Computed values

formula  space group  theory  lowest optical phonon at the zone centre (negative if imaginary) [cm⁻¹]  mean linear thermal expansion coefficient at 300 K [10⁻⁶/K]  mean Grüneisen parameter at 300 K  heat capacity at constant pressure at 300 K [J/(mol K)]  entropy at 298.15 K [J/(mol K)]
Ga5As4Sb  I-4m2  PET-OMAD-S (machine-learned potential)  51.79  6.121  0.664  235.4  355.3